Calculated properties

At the r²SCAN level, NaAg2ScCl6 in R-3 shows a lowest optical phonon at the zone centre (negative if imaginary) of 33.21 cm⁻¹, a mean electronic relative permittivity of 3.442, a long-wavelength refractive index (mean over directions) of 1.855 and a birefringence (extraordinary less ordinary index) of 0.009.
According to PBEsol, Mg2RhAu4 in I4/mmm has a lowest optical phonon at the zone centre (negative if imaginary) of 49.68 cm⁻¹, a resistivity from phonons at 300 K (in the basal plane) of 10.79 μΩ cm, a resistivity from phonons at 300 K (along c) of 20.32 μΩ cm, an electron-phonon coupling constant λ of 0.205 and an electrons' mean free path at 300 K of 13.73 nm.
At the HSE06 level, CoNi2Ga in P4/mmm (-3% uniaxial strain along [001], other dimensions held) (remark: doubtful) shows a lowest optical phonon at the zone centre (negative if imaginary) of 159.3 cm⁻¹.
According to PBEsol, YScAl2N4 in C2/m has a lowest optical phonon at the zone centre (negative if imaginary) of 188.2 cm⁻¹, a mean electronic relative permittivity of 8.145 and a long-wavelength refractive index (mean over directions) of 2.854.